Simulation summary

According to DFT-PBEsol, NbMo5W2 (P-4m2) has a cell volume V of 127.4 Å³, a number of atoms in the cell of 8 and a volume per atom of 15.92 Å³.
At the DFT (LDA) level, Ge2Si3C3Sn2 (R3m) shows a cell volume V (hexagonal axes) of 470.4 Å³, a number of formula units Z of 3 and a volume per atom of 15.68 Å³.
According to MACE-MPA-0 (machine-learned potential), CuCo3 (Cmmm) has a cell volume V of 89.39 Å³ and a number of formula units Z of 2.
At the DFT (r2SCAN) level, Ga2Al2B3As7 (R3m) shows a cell volume V (hexagonal axes) of 791.8 Å³ and a number of formula units Z of 3.